At the DFT (r2SCAN) level, Sr2CuF8 (space group P-1) shows an opposite-spin valence band edge below the VBM of 0.10 eV and an energy of the other spin channel's band edge above the conduction band minimum of 0.02 eV.

At the r²SCAN+U level, EuNpO3 (space group Pnma) shows an opposite-spin valence band edge below the VBM of 3.54 eV and an energy of the other spin channel's band edge above the conduction band minimum of 0.94 eV.